Simulation summary

[DFT (r2SCAN)] La3CS2 [Fddd]: elastic stiffness C44 = 37.1 GPa, elastic stiffness C55 = 74.2 GPa, elastic stiffness C66 = 37.7 GPa
[r2SCAN+rVV10 and r2SCAN] C8H6CdClN3O3S [P2_1, monoclinic]: elastic stiffness C44 = 1.5 GPa, elastic stiffness C55 = 30.9 GPa, elastic stiffness C66 = 8.7 GPa, elastic stiffness C15 = 13.1 GPa, elastic stiffness C25 = 4.1 GPa, elastic stiffness C35 = 18.7 GPa
[r2SCAN+U] Co2P2O7 [P-1]: elastic stiffness C44 = 73.3 GPa, elastic stiffness C55 = 72.6 GPa, elastic stiffness C66 = 79.8 GPa, elastic stiffness C14 = -8.5 GPa, elastic stiffness C15 = 9.2 GPa, elastic stiffness C16 = 3.6 GPa
[DFT (r2SCAN)] Mg2AlSi [P2_1/m, monoclinic]: elastic stiffness C44 = 40.8 GPa, elastic stiffness C55 = 38.3 GPa, elastic stiffness C66 = 34.8 GPa, elastic stiffness C15 = 2.6 GPa, elastic stiffness C25 = -2.0 GPa, elastic stiffness C35 = 4.6 GPa
[r2SCAN+rVV10] ilmenite-type TiSnO3: elastic stiffness C15 = -5.3 GPa
[r2SCAN+rVV10] C6H10N8S2 [C2/c, monoclinic]: elastic stiffness C46 = 6.8 GPa
[DFT (r2SCAN)] Y3Pd4As4 [Immm, orthorhombic]: elastic stiffness C44 = 53.3 GPa, elastic stiffness C55 = 42.5 GPa, elastic stiffness C66 = 68.6 GPa
[r2SCAN+rVV10] rhombohedral Bi2Se3: elastic stiffness C11 = 85.3 GPa, elastic stiffness C12 = 24.4 GPa, elastic stiffness C13 = 19.1 GPa, elastic stiffness C33 = 35.1 GPa, elastic stiffness C44 = 18.1 GPa, elastic stiffness C14 = -9.4 GPa
[r2SCAN+U] trirutile Cr2WO6: elastic stiffness C11 = 304 GPa, elastic stiffness C12 = 217 GPa, elastic stiffness C13 = 154 GPa, elastic stiffness C33 = 452 GPa, elastic stiffness C44 = 122 GPa, elastic stiffness C66 = 235 GPa
[r2SCAN+rVV10] C12H8CoN2O6 [C2/c]: elastic stiffness C46 = 0.7 GPa
[DFT (r2SCAN)] In5Se [C2/m, monoclinic]: elastic stiffness C44 = 26.6 GPa, elastic stiffness C55 = 15.7 GPa, elastic stiffness C66 = 5.3 GPa, elastic stiffness C15 = -15.5 GPa, elastic stiffness C25 = 9.9 GPa, elastic stiffness C35 = -1.9 GPa
[r2SCAN+rVV10] C2H12BI3N2 [P2_1/m, monoclinic]: elastic stiffness C46 = 1.3 GPa
[DFT (r2SCAN)] Sc4As2TeSe [P2/m]: elastic stiffness C44 = 64.8 GPa, elastic stiffness C55 = 65.0 GPa, elastic stiffness C66 = 55.1 GPa, elastic stiffness C15 = -17.6 GPa, elastic stiffness C25 = 17.1 GPa, elastic stiffness C35 = 1.0 GPa
[r2SCAN+rVV10] C5H10BrN3O [P-1]: elastic stiffness C45 = 0.4 GPa, elastic stiffness C46 = 0.3 GPa, elastic stiffness C56 = -0.2 GPa
[DFT (r2SCAN)] La3Zn2Sn2 [Immm, orthorhombic]: elastic stiffness C44 = 26.6 GPa, elastic stiffness C55 = 33.2 GPa, elastic stiffness C66 = 50.7 GPa
[DFT (r2SCAN)] NaAuGe [Imm2, orthorhombic]: elastic stiffness C11 = 110 GPa, elastic stiffness C12 = 32.1 GPa, elastic stiffness C13 = 65.4 GPa, elastic stiffness C22 = 78.5 GPa, elastic stiffness C23 = 39.5 GPa, elastic stiffness C33 = 104 GPa
[DFT (r2SCAN)] CaAgAl4 [Cmcm]: elastic stiffness C11 = 127 GPa, elastic stiffness C12 = 36.5 GPa, elastic stiffness C13 = 49.1 GPa, elastic stiffness C22 = 165 GPa, elastic stiffness C23 = 41.7 GPa, elastic stiffness C33 = 108 GPa
[DFT (r2SCAN)] YbMgSi [Pnma, orthorhombic]: elastic stiffness C44 = 48.8 GPa, elastic stiffness C55 = 44.1 GPa, elastic stiffness C66 = 57.2 GPa
[DFT (r2SCAN)] Sr5NbN5 [Pbcm]: elastic stiffness C44 = 40.5 GPa, elastic stiffness C55 = 40.0 GPa, elastic stiffness C66 = 22.3 GPa
[r2SCAN+rVV10] CaB2Se6 [Cmce]: elastic stiffness C11 = 66.5 GPa, elastic stiffness C12 = 30.8 GPa, elastic stiffness C13 = 26.1 GPa, elastic stiffness C22 = 68.0 GPa, elastic stiffness C23 = 13.1 GPa, elastic stiffness C33 = 26.3 GPa
[DFT (r2SCAN)] CaAg2Sn [Fm-3m]: elastic stiffness C11 = 73.1 GPa, elastic stiffness C12 = 60.0 GPa, elastic stiffness C44 = 38.4 GPa
[DFT (r2SCAN)] Ba3Zn4Sn2 [C2/m, monoclinic]: elastic stiffness C11 = 63.2 GPa, elastic stiffness C12 = 20.2 GPa, elastic stiffness C13 = 23.3 GPa, elastic stiffness C22 = 76.0 GPa, elastic stiffness C23 = 21.7 GPa, elastic stiffness C33 = 64.5 GPa
[DFT (r2SCAN)] Pd8CuSi2 [C2/m, monoclinic]: elastic stiffness C11 = 189 GPa, elastic stiffness C12 = 146 GPa, elastic stiffness C13 = 130 GPa, elastic stiffness C22 = 235 GPa, elastic stiffness C23 = 167 GPa, elastic stiffness C33 = 210 GPa
[r2SCAN+rVV10 and r2SCAN] Ag4TiTe4 [I-42m, tetragonal]: elastic stiffness C11 = 60.2 GPa, elastic stiffness C12 = 36.3 GPa, elastic stiffness C13 = 39.1 GPa, elastic stiffness C33 = 59.2 GPa, elastic stiffness C44 = 10.8 GPa, elastic stiffness C66 = 20.0 GPa